HSE06 predicts that orthorhombic Sn₂Si₂CGe₃ (Amm2, orthorhombic) has a unit cell volume of 348.2 Å³ and a number of atoms in the cell of 16.